Computed values

KTl2MnCl6 [P-1]
functional: r²SCAN+U+rVV10
magnetic moment per atom: 0.40 μB per atom

Y8CoGa3 [P63mc]
functional: r2SCAN meta-GGA
magnetic moment per atom: 0.00 μB per atom

Ag2Pu2O7 [C2/m]
functional: r²SCAN+U
magnetic moment per atom: 0.00 μB per atom

Bi6Cr5Se16 [P-1]
functional: r2SCAN meta-GGA
magnetic moment per atom: 0.56 μB per atom